We ran SCAN+rVV10 on AlAuLaSi₂ in I4mm and found that its density of states within about 0.2 eV of the Fermi level is 0.237 states/eV per atom. We ran LDA on Cs<sub>2</sub>RbNbOF<sub>5</sub> in I4mm ((100) biaxial strain, ε<sub>∥</sub> = +2%, ε<sub>⊥</sub> = 0) and found that its density of states within about 0.2 eV of the Fermi level is 0.542 states/eV per atom, its energy relative to the unstrained cell is 4.712 meV/atom and its mean in-plane stress, positive in tension is 1.792 GPa.